DFT results

formula  symmetry  functional  Λ_50 at 300 K (phonon BTE, HSE06) [nm]  proportion of heat-carrying phonon scattering due to 4-phonon interactions at 300 K (Peierls-Boltzmann equation, HSE06 hybrid functional) [%]
InV3O8  P1  HSE  21.7  7.0